Calculated properties

crystal & space group & method & remark & result \\
\hline
beta-tridymite silicon dioxide & - & PET-OMat-S (machine-learned potential) & - & unit-cell volume 207.4 Å³; number of formula units Z 4 \\
Al$_{5}$Bi$_{2}$AsSe$_{3}$ & Pmm2, orthorhombic & PBEsol & - & unit-cell volume (Z = 1) 306.7 Å³; volume per atom 27.88 Å³ \\
AlPSe2S2 & P222 & HSE06 & - & unit-cell volume 408.1 Å³; number of formula units Z 2 \\
Li$_{3}$AgCl$_{4}$ & R3m, rhombohedral & r²SCAN50+SOC & - & unit-cell volume (hexagonal axes) 520.7 Å³; number of atoms in the cell 24; volume per atom 21.70 Å³ \\
platinum & - & r2SCAN & - & unit-cell volume (4 atoms) 61.32 Å³ \\
Ru$_{2}$MnIn & I4/mmm, tetragonal & r2SCAN & - & unit-cell volume 253.8 Å³; number of atoms in the cell 16 \\
TiCoRuGa & F-43m & r2SCAN & - & unit-cell volume (16 atoms) 207.5 Å³ \\
Ti$_{2}$Ta$_{3}$B$_{6}$ & Cmmm, orthorhombic & r2SCAN & - & unit-cell volume (Z = 2) 227.5 Å³; volume per atom 10.34 Å³ \\
InAsTe2 & R3m & r²SCAN+rVV10 & - & unit-cell volume (hexagonal axes, Z = 3) 347.3 Å³ \\
ZrCu$_{2}$Cd & Fm$\bar{3}$m, cubic & MACE-MPA-0 (machine-learned potential) & - & unit-cell volume (16 atoms) 265.3 Å³; volume per atom 16.58 Å³ \\
SiCl$_{3}$ & R$\bar{3}$, rhombohedral & r²SCAN+D3(BJ) & - & unit-cell volume (hexagonal axes) 690.8 Å³; number of formula units Z 6; volume per atom 28.78 Å³ \\
Y$_{2}$Ga$_{5}$N$_{7}$ & R$\bar{3}$m, rhombohedral & LDA & - & unit-cell volume (hexagonal axes) 445.6 Å³; number of formula units Z 3; volume per atom 10.61 Å³ \\
SrNiCo2O6 & P-31m & r²SCAN+U & - & unit-cell volume (Z = 1) 120.2 Å³ \\
KNaH2Se2 & Pm & PBE & - & unit-cell volume 145.4 Å³; number of atoms in the cell 6; volume per atom 24.23 Å³ \\
B2 YMg & Pm$\bar{3}$m, cubic & r2SCAN & - & unit-cell volume 55.52 Å³; number of formula units Z 1 \\
Ni$_{4}$GeSi$_{3}$ & R3, rhombohedral & MACE-MPA-0 (machine-learned potential) & - & unit-cell volume (hexagonal axes) 279.7 Å³; number of formula units Z 3 \\
HfTeF$_{2}$ & R3m, rhombohedral & PBEsol & - & unit-cell volume (hexagonal axes) 189.9 Å³; number of atoms in the cell 12 \\
Mg$_{2}$Cr$_{5}$C$_{3}$ & R$\bar{3}$m, rhombohedral & r2SCAN & - & unit-cell volume (hexagonal axes, Z = 6) 747.6 Å³ \\
LiCe$_{5}$Te$_{8}$ & C2, monoclinic & r²SCAN+rVV10 & - & unit-cell volume 872.8 Å³; number of formula units Z 2 \\
Rb$_{4}$SnO$_{4}$ & I4$_{1}$/acd, tetragonal & r2SCAN & - & unit-cell volume 1541 Å³; number of atoms in the cell 72 \\
NbS$_{2}$Cl$_{2}$ & C2/m, monoclinic & RPBE & it relaxed far from the starting structure & unit-cell volume (20 atoms) 589.8 Å³; volume per atom 29.49 Å³ \\
CrMoO$_{6}$ & P4mm, tetragonal & PET-OMAD-S (machine-learned potential) & - & unit-cell volume (Z = 1) 108.8 Å³ \\
PtGaSi & P4/nmm, tetragonal & r2SCAN & - & unit-cell volume (6 atoms) 99.78 Å³ \\
ordered InP$_{0.5}$As$_{0.5}$ & P$\bar{4}$m2, tetragonal & r2SCAN & - & unit-cell volume (8 atoms) 216.6 Å³ \\
PbBi8Se & Imm2 & r²SCAN+rVV10 & - & unit-cell volume 683.4 Å³; number of formula units Z 2; volume per atom 34.17 Å³ \\
Ni2Cu2Sn & I4mm & r2SCAN & - & unit-cell volume (Z = 2) 129.3 Å³ \\
Zr$_{2}$N$_{2}$Se & P6$_{3}$/mmc, hexagonal & PBEsol & - & unit-cell volume (10 atoms) 149.5 Å³; volume per atom 14.95 Å³ \\
Al3GaSb3P & R3m & r2SCAN & - & unit-cell volume (hexagonal axes, 24 atoms) 644.7 Å³ \\
PtAg$_{2}$Cu$_{5}$ & Cm, monoclinic & EAM (force field) & - & unit-cell volume (Z = 2) 219.1 Å³ \\
zircon-type ZrSiO$_{4}$ & - & PBE0 & - & unit-cell volume 261.1 Å³; number of atoms in the cell 24; volume per atom 10.88 Å³ \\
AuS2 & Fmmm & rev-vdW-DF2 & - & unit-cell volume (Z = 4) 262.6 Å³ \\
dorallcharite (TlFe$_{3}$(SO$_{4}$)$_{2}$(OH)$_{6}$) & - & r2SCAN & - & unit-cell volume (hexagonal axes, Z = 3) 822.9 Å³ \\